[DFT (r2SCAN)] Sr3WN4 in C2/c: mean Bader charge (Sr) = 1.51 e, mean Bader charge (W) = 2.26 e, mean Bader charge (N) = -1.69 e
[DFT (r2SCAN)] MoCoP in Pnma: mean Bader charge (Mo) = 0.83 e, mean Bader charge (Co) = -0.02 e, mean Bader charge (P) = -0.81 e
[DFT (r2SCAN)] La2Pt4In3 in Cmce: mean Bader charge (La) = 1.58 e, mean Bader charge (Pt) = -1.17 e, mean Bader charge (In) = 0.50 e
[DFT (r2SCAN)] Ti2Ni2Cu in P4/mbm: mean Bader charge (Ti) = 1.41 e, mean Bader charge (Ni) = -1.17 e, mean Bader charge (Cu) = -0.47 e